- tetragonal NiPt₂Zn₃ in P4/mmm: r2SCAN interband ε2 (0.5 eV) 39, interband ε2 (0.75 eV) 33, interband ε2 (1 eV) 20, interband ε2 (1.25 eV) 18, interband ε2 (1.5 eV) 18, interband ε2 (2 eV) 14
- tetragonal MgPt₆Zn in P4/mmm: r2SCAN interband ε2 (0.5 eV) 55, interband ε2 (0.75 eV) 38, interband ε2 (1 eV) 38, interband ε2 (1.25 eV) 40, interband ε2 (1.5 eV) 31, interband ε2 (2 eV) 24